crystal & space group & functional & remark & result \\
\hline
BaCo3V2O8(OH)2 & R-3m & HSE06 & - & calculated band gap 3.82 eV \\
rhombohedral MgRh4Zn2Sn & R-3m & r2SCAN & metallic, and in good metals electrons carry most of the heat & B/G 2.11; longitudinal wave velocity 5.36 km/s; transverse speed of sound 2.89 km/s; average sound velocity 3.22 km/s; T_D 394 K; minimum phonon thermal conductivity 1.0 W/m·K \\
cubic Ti6In2CO & Fm-3m & r2SCAN & - & average QTAIM atomic volume of Ti 11.8 Å3; average QTAIM atomic volume of In 27.6 Å3; average QTAIM atomic volume of C 14.0 Å3; average QTAIM atomic volume of O 10.3 Å3 \\
rhombohedral Rb4CaBr6 & R-3c & r²SCAN+rVV10 & - & formation energy per atom -2.10 eV/atom \\